Simulation summary

Task: estimate the DFT (r2SCAN) result for La$_{2}$C$_{2}$Cl (#74).
Answer: unit cell volume (Z = 4) 414.8 Å³